cadmium aluminum selenide in Fd3̄m
functional: r²SCAN
gap slope with pressure: 92.1 meV/GPa
calculated gap slope with log volume: -6.57 eV
calculated least direct gap slope with log volume: -6.52 eV
hydrostatic bulk modulus: 71.4 GPa
experiment: CdAl2Se4 (tetragonal, chalcopyrite type, I-4): bulk modulus 52.1 GPa (Birch-Murnaghan fit)